[r2SCAN + SOC] Sr2ZnSbN (P21/m) (remark: The undoped crystal's own electrons and holes change the coefficient by 10 μV/K or more up to 10¹⁹ per cm³ at 900 K, and the second set's often at heavier doping and lower temperature too. Those values hang on the gap, and on giving electrons and holes the same relaxation time. r2SCAN usually makes a gap too narrow. HSE06 gives these bands a gap of 1.00 eV): undoped conductivity over relaxation time (600 K) = 0.015 ×10¹⁸ per Ω m s, undoped conductivity over relaxation time (900 K) = 0.24 ×10¹⁸ per Ω m s
[r2SCAN] Cs2NdTbTe4 (Pmma): bulk modulus = 28 GPa
[r2SCAN-L] Ni2CuZn5 (I4/mmm), Li atom occupying a Cu lattice site (LiCu), 1 in 4 (remark: doubtful: it includes the strain energy of another functional's geometry): substitution energy = -0.17 eV
[HSE06] InAlN2 (Pna2_1), O atom occupying a N lattice site (ON), site 4a at 0.06 0.6 0.35: transition level above valence band (+1/0) = 2.75 eV, transition level below conduction band (+1/0) = 0.03 eV
[r2SCAN] NbV2W (Fm-3m) (remark: metallic, and in good metals electrons carry most of the heat): bulk over shear modulus = 6.78, longitudinal sound speed = 4.99 km/s, transverse sound speed = 1.75 km/s, mean sound speed = 1.99 km/s, Debye temperature = 240 K, minimum lattice thermal conductivity = 0.78 W/(m K)
[r2SCAN + SOC] alpha-SrSiO3 (C2/c), holes (remark: The holes are so heavy that they may hop rather than move in bands, which the calculation assumes): Seebeck coefficient at 900 K (doping 1e+18 per cm³) = 845 μV/K, Seebeck coefficient at 900 K (doping 1e+19 per cm³) = 646 μV/K, Seebeck coefficient at 900 K (doping 1e+20 per cm³) = 448 μV/K, Seebeck coefficient at 900 K (doping 1e+21 per cm³) = 250 μV/K
[HSE06] C (Fd-3m), Ge on C's site next to interstitial C (remark: Ge_C–C_i(-2) may not be converged): binding energy (positive if they attract) (Fermi level at the conduction band's bottom) = 2.63 eV
[r2SCAN+rVV10] RbGeI3 (110) [Pm-3m] on a SrCl2 (110) [Fm-3m] substrate: work of separation = 0.24 J/m², shortest distance across = 3.21 Å, interface dipole = 0.60 eV
[r2SCAN] Sr2CaPd4Sn3 (P-4m2): volume = 24.1 Å³/atom
[r2SCAN] LaPtO3 (P2_1/m): states at the Fermi level = 0.23 per eV per atom
[r2SCAN shifted to the HSE06 gap + SOC] RbAuC2 (P4/mmm): calculated onset above band gap = 0.27 eV, onset of direct absorption at 10 per μm = 3.08 eV, direct absorption at 589 nm = 0.00 per μm, efficiency of an ideal solar cell 0.5 μm thick by direct absorption = 6.0 %
[HSE06] CsLaCdO3 (P2_1/m): calculated band gap = 3.57 eV
[r2SCAN+rVV10] Ba2SrGa (Cmcm): resistivity times mean free path along worst axis = 204 ×10⁻¹⁶ Ω m²
[r2SCAN+rVV10] C2H8I3N (Pccn): volume = 15.8 Å³/atom
[r2SCAN] Fe8Ir (I4/mmm): sizes of spin moments (with spin-orbit coupling, Fe) = 2.88 μB, sizes of spin moments (with spin-orbit coupling, Ir) = 0.65 μB, net spin moment (with spin-orbit coupling) = 22.54 μB per formula unit
[r2SCAN+U shifted to the HSE06 gap] hexagonal YbMnO3 (P6_3cm): refractive index at long wavelengths = 2.11, electronic permittivity = 4.45, refractive index at 589 nm = 2.21, birefringence at long wavelengths = 0.105, birefringence at 589 nm = 0.094, onset of direct absorption at 1 per μm = 2.65 eV
[r2SCAN+U] CoMn2O5 (Cmcm): magnetic moment = 0.00 μB/atom
[revPBE] CaSnSiO5 (C2/c): bulk modulus = 102 GPa
[r2SCAN] Y2Cu2Zn (Immm) (remark: metallic, and in good metals electrons carry most of the heat): electronic thermal conductivity by Wiedemann Franz at 300 K = 15 W/(m K), bulk over shear modulus = 3.11, longitudinal sound speed = 4.24 km/s, transverse sound speed = 2.01 km/s, mean sound speed = 2.26 km/s, Debye temperature = 250 K, minimum lattice thermal conductivity = 0.63 W/(m K)
[r2SCAN] Sm/AlAs (110) stack: interface energy = -1.67 J/m²
[r2SCAN + SOC] olivine-type Ca2GeS4: valence spin splitting = 0.00 meV, valence spin splitting coefficient α = 0.00 eV Å, conduction spin splitting = 0.00 meV, conduction spin splitting coefficient α = 0.00 eV Å
[r2SCAN + SOC] BaCaTe2 (R-3m): valence split off energy = 0.85 eV, valence spin splitting = 0.00 meV, valence spin splitting coefficient α = 0.00 eV Å, conduction spin splitting = 0.00 meV, conduction spin splitting coefficient α = 0.00 eV Å
[r2SCAN] GaP (P4_2/mnm): mean longitudinal polar phonon = 48 meV
[r2SCAN+rVV10] CsBePuSe3 (P2_1/m): energy above hull = 52 meV/atom, cohesive energy = 4.23 eV/atom, density = 5.60 g/cm³, formation energy with spin-orbit coupling = -1.469 eV/atom
[r2SCAN] Ti2FeNiPt2Ga2 (P-4m2): field gradient Vzz (Ni) = 0.07 ×10²¹ V/m², field gradient's asymmetry (Ni) = 0.00, quadrupole coupling size (Ni) = 0.273 MHz, highest NQR line (Ni) = 0.136 MHz, field gradient Vzz (Ga) = -0.76 ×10²¹ V/m², field gradient's asymmetry (Ga) = 0.67
[r2SCAN] KAg2CuSe2 (C2/m): volume = 22.7 Å³/atom
[r2SCAN] Zn2AlNS2 (Cmc21): formation energy = -1.03 eV/atom
[r2SCAN+rVV10] La2Fe2I (P6_3/mmc): shear modulus = 27.7 GPa, Young's modulus = 70.2 GPa, Poisson ratio = 0.27, density = 6.44 g/cm³, hydrostatic bulk modulus = 49.9 GPa, universal anisotropy index = 0.07
[r2SCAN+rVV10] C19H12ClF3O3 (P-1): nearest neighbours (H–O) = 1.02 Å, nearest neighbours (C–H) = 1.07 Å, nearest neighbours (C–C) = 1.20 Å, nearest neighbours (C–O) = 1.26 Å, nearest neighbours (C–F) = 1.34 Å, nearest neighbours (C–Cl) = 1.74 Å
[r2SCAN] SrBi4Ti4O15 (Cmc2_1): distance to the next valence band = 0.00 eV
[HISS+SOC] rhombohedral GeTe, +1.5% shear strain between [0001] and [1-100]: calculated band gap = 0.68 eV [measured: unstrained GeTe (R3m): optical gap = 0.5 eV]
[r2SCAN+rVV10 shifted to the HSE06 gap] PtVSe4 (Cm): refractive index at long wavelengths = 3.90, electronic permittivity = 15.2, refractive index at 589 nm = 3.98, birefringence at long wavelengths = 0.733, birefringence at 589 nm = 0.966, onset of direct absorption at 1 per μm = 1.14 eV